Computed values

According to PBE, NiAs-type iron(II) oxide has a cell volume V (4 atoms) of 38.53 Å³ and a volume per atom of 9.632 Å³.
According to PBEsol, tetragonal LaB₁₂Si in P4/mmm has a cell volume V (Z = 1) of 140.2 Å³ and a volume per atom of 10.02 Å³.
At the PET-OMAD-S (machine-learned potential) level, monoclinic Li₂TaSbN₄ in C2/m shows a cell volume V of 171.4 Å³ and a number of atoms in the cell of 16.
According to PBE+U, monoclinic sodium hexafluorocobaltate(III) in P2₁/c has a cell volume V (20 atoms) of 257.4 Å³ and a volume per atom of 12.87 Å³.
According to AM05, tetragonal Pt₂Au in I4/mmm has a cell volume V (Z = 2) of 93.22 Å³.
According to r2SCAN, Ni5AgCu4Al2 in Cm has a cell volume V (Z = 2) of 281.1 Å³.
According to r2SCAN, tetragonal HfNbO₄ in I4₁md has a cell volume V (Z = 4) of 293.4 Å³ and a volume per atom of 12.22 Å³.
At the PET-MAD-S 1.6 (machine-learned potential) level, tetragonal MgZr₂Au in P4mm shows a cell volume V (Z = 1) of 83.81 Å³ and a volume per atom of 20.95 Å³.
At the r2SCAN level, monoclinic Al₂AsN in Cm shows a cell volume V of 370.3 Å³ and a number of atoms in the cell of 24.
At the r2SCAN level, LaRh2Ge2 in I4/mmm shows a cell volume V of 187.0 Å³, a number of atoms in the cell of 10 and a volume per atom of 18.70 Å³.
At the LDA+U level, AgSc2AlO5 in P3m1 shows a cell volume V (9 atoms) of 102.5 Å³.
At the BEEF-vdW level, alpha-germanium monosulfide shows a cell volume V of 186.1 Å³ and a number of atoms in the cell of 8.
At the SevenNet-l3i5 (machine-learned potential) level, cubic barium titanate shows a cell volume V of 65.69 Å³, a number of atoms in the cell of 5 and a volume per atom of 13.14 Å³.
According to r2SCAN, triclinic Na₂MgGa₃F₁₂ in P1̄ has a cell volume V of 227.7 Å³ and a number of atoms in the cell of 18.
At the PET-OMat-S (machine-learned potential) level, orthorhombic TiCr₂NbO₈ in Cmmm shows a cell volume V of 262.0 Å³ and a number of formula units Z of 2.
At the PET-OMAD-S (machine-learned potential) level, tetragonal ZrGaIn₂ in I4/mmm shows a cell volume V of 161.1 Å³, a number of formula units Z of 2 and a volume per atom of 20.14 Å³.
According to MACE-MPA-0 (machine-learned potential), rhombohedral NaGdO₂ in R3̄m has a cell volume V (hexagonal axes) of 176.5 Å³, a number of atoms in the cell of 12 and a volume per atom of 14.70 Å³.
According to r²SCAN+rVV10, monoclinic C₇H₁₀O₅ in P2₁ has a cell volume V (Z = 2) of 349.8 Å³.
At the r2SCAN level, orthorhombic RuRh₃Al₈ in Immm shows a cell volume V (Z = 2) of 333.4 Å³ and a volume per atom of 13.89 Å³.
According to r2SCAN, trigonal Sc₂Ti₅Ge₂N₁₀ in P3̄m1 has a cell volume V of 200.3 Å³, a number of atoms in the cell of 19 and a volume per atom of 10.54 Å³.
At the r2SCAN level, NiPdGe in P4/nmm shows a cell volume V (Z = 2) of 80.94 Å³.
At the r2SCAN level, tetragonal Sc₂ZrGa₂ in P4/mbm shows a cell volume V (10 atoms) of 200.5 Å³ and a volume per atom of 20.05 Å³.
According to r²SCAN+rVV10, monoclinic Hf₃C₂O in C2/m has a cell volume V (Z = 4) of 292.6 Å³.
According to LAK, tetragonal Eu₂ZnGe₂OS₆ in P4̄2₁m has a cell volume V of 557.8 Å³, a number of atoms in the cell of 24 and a volume per atom of 23.24 Å³.
At the PET-OMAD-S (machine-learned potential) level, tetragonal Sc₅In₄Sn in P4/mmm shows a cell volume V (Z = 1) of 215.9 Å³.
At the r2SCAN level, tetragonal Rh₃GaAl₂ in P4/mmm shows a cell volume V (Z = 1) of 79.80 Å³ and a volume per atom of 13.30 Å³.
At the HSE06 level, tetragonal Rb₂TiClBr₅ in I4mm shows a cell volume V (Z = 2) of 598.5 Å³ and a volume per atom of 33.25 Å³.
According to HSE12s, hexagonal Sc₃Pd₂Zn₃ in P6̄2m has a cell volume V of 148.0 Å³ and a number of atoms in the cell of 8.
At the HSE06 level, K3BP2 in C2/c shows a cell volume V of 703.4 Å³, a number of formula units Z of 4 and a volume per atom of 29.31 Å³.
According to HSE06, Sc5TiW2Zn4 in I4mm has a cell volume V (24 atoms) of 441.9 Å³ and a volume per atom of 18.41 Å³.
According to r2SCAN, monoclinic Nb₆Mo in C2/m has a cell volume V of 246.8 Å³ and a number of formula units Z of 2.
According to LDA, orthorhombic Cd₂GaTaP₄ in Pmm2 has a cell volume V of 179.7 Å³ and a number of formula units Z of 1.